Computed values

Calculations on tetragonal Mg3Y4Al intermetallic in P4/mmm, #123 with r2SCAN meta-GGA yield a resistivity from phonons at 300 K (in the basal plane) of 58.73 μΩ cm, a resistivity from phonons at 300 K (along c) of 79.42 μΩ cm, an electron-phonon coupling constant λ of 0.406 and an electrons' mean free path at 300 K of 3.628 nm.
With r2SCAN+rVV10, we obtain for cubic uranium nickel antimonide (U3Ni3Sb4) in I-43d, #220 a density of 11.05 g/cm³, an energy above competing phases of -109 meV/atom and a cohesive energy of 5.02 eV/atom.
Calculations on hexagonal copper gallium silicide (Cu6GaSi) in P-6m2, #187 with r2SCAN meta-GGA yield a field gradient Vzz (Ga) of -0.52 ×10²¹ V/m², a field gradient's asymmetry (Ga) of 0.00, a quadrupole coupling size (Ga) of 2.17 MHz, a highest NQR line (Ga) of 1.08 MHz, a field gradient Vzz (Si) of -0.55 ×10²¹ V/m² and a field gradient's asymmetry (Si) of 0.00.
Calculations on Pr3Lu3CrSbTe in Pnnm with r2SCAN meta-GGA (remark: 4f moments left out; the magnetic order is undecided) yield a net magnetic moment of 0.00 μB per atom.